We ran DFT-PBEsol on Ta2MoFe6 [No. 166] and found that its unit cell volume (hexagonal axes) is 659.3 Å³ and its number of atoms in the cell is 54.

When VCoRuAl [F-43m] is calculated with DFT-r2SCAN, the unit cell volume is 201.4 Å³ and the number of atoms in the cell is 16.

We ran DFT-r2SCAN on MgPd14Ga [No. 123] and found that its unit cell volume (16 atoms) is 238.1 Å³.

We ran DFT-r2SCAN on Ca2Pd2In [No. 15] and found that its unit cell volume is 458.8 Å³ and its number of formula units Z is 4.

We ran DFT (LDA) on MgSbTe2I [C2/m] and found that its unit cell volume (Z = 4) is 619.4 Å³ and its volume per atom is 30.97 Å³.

When Ca3Tl2Cd [No. 164] is calculated with DFT-PBEsol, the unit cell volume is 164.3 Å³, the number of formula units Z is 1 and the volume per atom is 27.38 Å³.

When Y2CrO6 [No. 11] is calculated with DFT-r2SCAN, the unit cell volume is 239.8 Å³ and the number of atoms in the cell is 18.

We ran PET-OMat-S (machine-learned potential) on RhCuAl [No. 156] and found that its unit cell volume is 41.18 Å³ and its number of atoms in the cell is 3.

When NaCl-type lanthanum monosulfide is calculated with SevenNet-l3i5 (machine-learned potential), the unit cell volume is 203.2 Å³ and the number of formula units Z is 4.

When Fe6Pd5Ni [No. 71] is calculated with PET-OMat-S (machine-learned potential), the unit cell volume is 320.6 Å³ and the number of atoms in the cell is 24.

When InGaAlSb3 [No. 44] is calculated with DFT (LDA), the unit cell volume is 358.6 Å³, the number of formula units Z is 2 and the volume per atom is 29.88 Å³.

When AcRhH6 [R-3m] is calculated with PET-OMat-S (machine-learned potential), the unit cell volume (hexagonal axes) is 241.2 Å³, the number of atoms in the cell is 24 and the volume per atom is 10.05 Å³.

We ran PW91 on TaVO5 [I4mm] and found that its unit cell volume (Z = 2) is 240.2 Å³ and its volume per atom is 17.16 Å³.

When Y5InN6 [No. 12] is calculated with DFT-PBEsol, the unit cell volume (Z = 2) is 336.9 Å³.

When zinc blende beryllium selenide is calculated with r2SCAN+rVV10, the unit cell volume is 137.3 Å³ and the number of formula units Z is 4.

When Rh2S3 [Pbcn] is calculated with r2SCAN+D4, the unit cell volume (20 atoms) is 311.6 Å³.

When LaSc2Ga2 [No. 69] is calculated with PET-MAD-S 1.6 (machine-learned potential), the unit cell volume is 484.2 Å³ and the number of atoms in the cell is 20.

When Zr2Ga [No. 140] is calculated with DFT-HSE06, the unit cell volume (Z = 4) is 244.3 Å³.

We ran DFT-r2SCAN on VSbRh6 [No. 123] and found that its unit cell volume (8 atoms) is 114.6 Å³.

When InGaSb2 [No. 156] is calculated with DFT-PBE, the unit cell volume is 134.1 Å³ and the number of atoms in the cell is 4.

We ran r2SCAN+SOC on Y2Sc4AsS5 [P1] and found that its unit cell volume (Z = 1) is 232.9 Å³.

When Ni5O6 [No. 12] is calculated with r2SCAN+U, the unit cell volume is 211.4 Å³ and the number of formula units Z is 2.

When antiperovskite Mg3NAs [No. 221] is calculated with GAM, the unit cell volume (Z = 1) is 77.77 Å³ and the volume per atom is 15.55 Å³.

When ScRhGe [No. 189] is calculated with DFT-r2SCAN, the unit cell volume (9 atoms) is 147.6 Å³.

When Hg3Ge2O5 [No. 5] is calculated with DFT-r2SCAN, the unit cell volume (20 atoms) is 358.0 Å³.

We ran WC on Mo2V3Co [R-3m] and found that its unit cell volume (hexagonal axes) is 239.0 Å³ and its number of formula units Z is 3.

We ran PET-OMat-S (machine-learned potential) on CaCo2P2 [No. 139] and found that its unit cell volume is 141.8 Å³, its number of formula units Z is 2 and its volume per atom is 14.18 Å³.

When S (sulfur) [No. 166] is calculated with BEEF-vdW, the unit cell volume (hexagonal axes) is 145.5 Å³, the number of atoms in the cell is 6 and the volume per atom is 24.26 Å³.

We ran MS0 on Mg2Hg2S3Se [No. 166] and found that its unit cell volume (hexagonal axes) is 479.1 Å³ and its number of formula units Z is 3.

When GaBP2 [R3m] is calculated with PET-OMat-S (machine-learned potential), the unit cell volume (hexagonal axes, Z = 3) is 192.7 Å³.

We ran PET-OMAD-S (machine-learned potential) on Na2PbI4 [Cmmm] and found that its unit cell volume (14 atoms) is 529.4 Å³.

When CrCoSi2 [No. 4] is calculated with DFT-r2SCAN, the unit cell volume (Z = 2) is 90.40 Å³.